C₈H₈O₂ (space group P1̄) was studied in r2SCAN+rVV10, where its [110] hole mass equals 0.96 m_0 and its effective hole mass 2° away from the [11̄0] direction equals 22 m_0.